* As8S9Cl2 (space group No. 1): r2SCAN+D4 cell volume per atom 28 Å³/atom
* aluminum oxychloride (space group No. 59), (001) slab: band alignment in G0W0 (on r2SCAN's bands) surface G0W0 ionization potential 10.24 eV, EA (G0W0, most stable surface) 1.24 eV
* ZnAsSe3 (space group R-3): r2SCAN+rVV10 net magnetization 0.0 μ_B/atom
* Os3CsO9 (space group No. 191), wavelength: 633, thickness: 10: r2SCAN, for the best-conducting or the mean polarisation first plasmon energy E_p (best-conducting or mean polarisation) 2.28 eV